According to r2SCAN+rVV10, Hg3K2Ge2Te8 (C2) has a calculated band gap of 0.7 eV.
At the r2SCAN+SOC level, the (001) surface of Ti2Fe (I4/mmm) (9.4 Å film) (remark: doubtful) shows a workfunction of 3.7 eV.
At the DFT (r2SCAN) level, CuNi2Sc3 (P4/mmm) shows a partial DOS of Sc 3d states at EF per eV and Sc atom of 0.64, a partial DOS of Ni 3d states at EF per eV and Ni atom of 0.43 and a partial DOS of Cu 3d states at EF per eV and Cu atom of 0.12.
At the DFT (r2SCAN) level, Sn2Al3CuCa3 (P-62m) shows a magnitude of e²qQ/h at the Cu site of 5.38 MHz, a highest pure quadrupole resonance frequency of copper of 2.69 MHz, a Vzz(Al) of -0.98 ×10²¹ V/m², a η of the EFG at Al of 0.24, a magnitude of e²qQ/h at the Al site of 3.49 MHz and a highest pure quadrupole resonance frequency of aluminum of 1.03 MHz.